formula; symmetry; system; method; result
Ag3 Ca6 N1; P21/c; -; DFT (r2SCAN); heat of formation -0.4 eV per atom
Ni1 Pt5 Se12; C2/m; -; r²SCAN+rVV10; density of states at the Fermi energy 0.11 per eV per atom
Bi1 P2 Sc6 Se3; C2/m; -; DFT (r2SCAN); "Sc 3d orbital occupancy per atom 1.9; occupied Sc 3d band centre relative to EF -3.04 eV; Bi 6s orbital occupancy per atom 1.6; occupied Bi 6s band centre relative to EF -11.54 eV; Bi 6p orbital occupancy per atom 3.9; occupied Bi 6p band centre relative to EF -2.83 eV"
Al2 Cd1 O6 Si1; C2/c; -; DFT (r2SCAN); "E_above_hull 70 meV atom⁻¹; energy of cohesion 5.78 eV per atom; theoretical density 4.16 g cm⁻³"
nickel gallium sulfide; C2/m; -3% biaxial strain parallel to (001); PBEsol+DMFT; "max. long-lived d moment (PM state) 1.097 Bohr magnetons; largest equal-time local magnetic moment of any d shell 1.344 Bohr magnetons"
Se(10-10) (P3121) grown on CdS(10-10) (P63mc); -; -; r²SCAN+rVV10; "separation work 0.285 J m-2; smallest cross-interface atomic separation 3.02 Å; interfacial dipole shift -0.375 eV"
Sr3Al2VO9; P-3m1; -; DFT (r2SCAN); "⟨q_Bader⟩(Sr) 1.62 e; ⟨q_Bader⟩(Al) 2.60 e; ⟨q_Bader⟩(V) 2.37 e; ⟨q_Bader⟩(O) -1.38 e"
NaV4O8; Cm; -; r²SCAN+U; net magnetic moment μ 0.4 Bohr magnetons per atom